DFT results

Co4AuAl5 (space group P4/mmm, tetragonal) by DFT (r2SCAN) -> bulk modulus B_0 170 GPa
sodium zinc arsenate (NaZnAsO4) (space group I-4, tetragonal) by DFT (PBEsol) -> bulk modulus B_0 33 GPa
Ni4Ir3 (space group I4/mmm) by DFT (r2SCAN) -> bulk modulus B_0 258 GPa
BaAgInGa2 (space group Imm2, orthorhombic) by DFT (r2SCAN) -> bulk modulus B_0 52 GPa
Ba4CaSn3O12 (space group Im-3m, cubic) by DFT (r2SCAN) -> bulk modulus B_0 123 GPa
BaThSb2 (space group I41/amd, tetragonal) by DFT (r2SCAN) -> bulk modulus B_0 48 GPa
γ′-Fe3PtN by DFT (r2SCAN) -> bulk modulus B_0 217 GPa
Sr2PtTeO6 (space group C2/m) by DFT (r2SCAN) -> bulk modulus B_0 128 GPa
scheelite-type potassium periodate by DFT (r2SCAN) -> bulk modulus B_0 26 GPa
NiRu3Al4 (space group Pmmm) by DFT (r2SCAN) -> bulk modulus B_0 209 GPa
PbMg4GeV2O12 (space group I212121, orthorhombic) by DFT (r2SCAN) -> bulk modulus B_0 123 GPa
Mn2CuGa (space group P4/mmm, tetragonal) by DFT (r2SCAN) -> bulk modulus B_0 95 GPa
MgSn18S41 (space group P1) by r²SCAN+rVV10 -> bulk modulus B_0 20 GPa
InPaO4 (space group Pbcn, orthorhombic) by DFT (r2SCAN) -> bulk modulus B_0 170 GPa
Ti2VO3(PO4) (space group P1) by r²SCAN+U -> bulk modulus B_0 135 GPa
La2PdCu (space group Amm2) by MACE-MPA-0 (machine-learned potential) -> bulk modulus B_0 45 GPa
Sc4Ru5Sn (space group P4/mmm, tetragonal) by DFT (r2SCAN) -> bulk modulus B_0 161 GPa
NbV2Ru3 (space group P4/mmm, tetragonal) by DFT (r2SCAN) -> bulk modulus B_0 252 GPa
Ag6HfF12 (space group R-3) by DFT (r2SCAN) -> bulk modulus B_0 60 GPa
BiCoSeO6 (space group P-31c, trigonal) by r²SCAN+U -> bulk modulus B_0 171 GPa
BaAg(CO3)2 (space group C2/c) by DFT (r2SCAN) -> bulk modulus B_0 58 GPa
ScGa3Al2 (space group Cmmm, orthorhombic) by DFT (r2SCAN) -> bulk modulus B_0 82 GPa
La3Au2Sn4 (space group C2/m, monoclinic) by DFT (PBEsol) -> bulk modulus B_0 68 GPa
YPdGa2Al4 (space group P4/mmm, tetragonal) by DFT (r2SCAN) -> bulk modulus B_0 100 GPa